Simulation summary

Within PBEsol+DMFT, CoN in F-43m is found to have a Sommerfeld constant of 5.078 mJ/(mol K²). Within r2SCAN+U+rVV10, NaMn3Br8 in C2/m is found to have a formation energy relative to the convex hull of 41 meV atom⁻¹, a DOS at E_F of 0.48 per eV per atom, a γ_band of 13.7 mJ/(mol K²) and a crystal density of 4.24 g/cc. YScNi2Zn in Imm2 was studied in r²SCAN, where its formation energy relative to the convex hull equals 16 meV atom⁻¹, its E_coh equals 4.23 eV per atom, its DOS at E_F equals 0.57 per eV per atom, its γ_band equals 6.70 mJ/(mol K²) and its crystal density equals 6.19 g/cc. Ba3Sc2O6 in I4/mmm (temperature: 300) was studied in self-consistent phonons (a learned potential corrected by r2SCAN, on DFT's structure as the potential relaxed it when warm), where its SCPH phonon entropy S_ph(300 K) from an ML potential with an r²SCAN correction equals 280 J/(mol K), its lowest temperature of dynamical stability from SCPH with an r2SCAN-corrected MLIP equals 0.0 K and its anharmonicity score at room temperature for classical nuclei from SCPH with an r²SCAN-corrected ML potential equals 0.20.